* TaAu₃ (space group Pm3̄m): r2SCAN+rVV10 cell volume (Z = 1) 70.24 Å³, volume per atom 17.56 Å³
* MnFeSe₂ (space group P4̄m2): LDA (remark: doubtful) unit cell volume (Z = 1) 68.62 Å³
* Al₅P₃BiSb (space group R3m): r²SCAN cell volume (hexagonal axes, Z = 3) 727.7 Å³
* Al2Ga2TeSSe4 (space group Pm): PET-MAD-S 1.6+D3(BJ) (machine-learned potential) unit cell volume 233.4 Å³, number of formula units Z 1
* Ca₂Ni₃ (space group P3̄m1): AM05 volume of the conventional unit cell (Z = 1) 108.8 Å³
* SnGe₇Se₅TeS₂ (space group Pm): rev-vdW-DF2 cell volume V 382.5 Å³, number of atoms in the cell 16, volume per atom 23.91 Å³
* GeSiO₄ (space group Cmmm): PET-OMat-S+D3(BJ) (machine-learned potential) unit cell volume 104.6 Å³, number of formula units Z 2
* Al8N2AsP3Sb2 (space group C2): SevenNet-0 (machine-learned potential) volume of the unit cell (Z = 2) 627.2 Å³, volume per atom 19.60 Å³
* Mg₃Zn₃S₄Se₂ (space group Cm): PBEsol conventional cell volume 453.1 Å³, number of atoms in the cell 24
* NiCdPb₈ (space group C222): revPBE unit cell volume 622.3 Å³, number of formula units Z 2
* InGaP₂ (space group Pmc2₁): r2SCAN+rVV10 volume of the conventional unit cell (8 atoms) 181.3 Å³
* Mg₂HgSTe₂ (space group Imm2): LDA cell volume V (Z = 2) 348.4 Å³, volume per atom 29.03 Å³
* PbSrNb₂O₆ (space group P4/mmm): r²SCAN volume of the conventional unit cell (Z = 1) 132.7 Å³, volume per atom 13.27 Å³
* V₃O₄F₂ (space group P2₁): r2SCAN+U unit cell volume 190.8 Å³, number of formula units Z 2
* Pd₂Cu₃ (space group I4/mmm): PBEsol cell volume V (10 atoms) 126.8 Å³
* K₃Er₄Cu₅Te₁₀ (space group Pmn2₁): r2SCAN+rVV10 unit cell volume 1228 Å³, number of atoms in the cell 44, volume per atom 27.91 Å³